Simulation summary

ZrGe2 [Cmcm] was studied in r²SCAN, where its volume of the unit cell (12 atoms) equals 219.1 Å³ and its volume per atom equals 18.26 Å³. monoclinic Ru-Rh compound RuRh [C2/m] was studied in r²SCAN, where its volume of the unit cell (8 atoms) equals 109.3 Å³ and its volume per atom equals 13.66 Å³. trigonal TiNb2N3 (titanium niobium nitride) [P-3m1] was studied in LDA, where its volume of the unit cell equals 60.60 Å³ and its number of formula units Z equals 1. cubic Ga8Sb7As [F-43m] was studied in PBE, where its volume of the unit cell equals 1867 Å³ and its number of formula units Z equals 4. Within MACE-MPA-0 (machine-learned potential), ScAgSe2 [P-3m1] is found to have a volume of the unit cell (Z = 1) of 88.20 Å³. tetragonal Al2GaP2As [I4mm] was studied in MS-PBEl, where its volume of the unit cell (12 atoms) equals 205.4 Å³. Within r²SCAN, rhombohedral Y2AlCr2F15 (yttrium aluminum chromium fluoride) [R-3] is found to have a volume of the unit cell (hexagonal axes) of 1640 Å³ and a number of atoms in the cell of 120. Within PBE+D3(BJ), hexagonal AlGa2B3N3P3 [P-62m] is found to have a volume of the unit cell of 175.3 Å³ and a number of atoms in the cell of 12. Within r²SCAN, rhombohedral gallium molybdate (Ga2Mo3O12) [R-3] is found to have a volume of the unit cell (hexagonal axes) of 1665 Å³ and a number of atoms in the cell of 102. Within r2SCAN+rVV10, ScAlC [Cmcm] is found to have a volume of the unit cell (12 atoms) of 169.3 Å³. Within PBEsol, tetragonal Sr-Ag compound Sr8Ag [I4/mmm] is found to have a volume of the unit cell (Z = 2) of 822.2 Å³. tetragonal Mg-Hg-Au compound Mg3HgAu2 [P4/mmm] was studied in LDA, where its volume of the unit cell equals 104.0 Å³ and its number of formula units Z equals 1.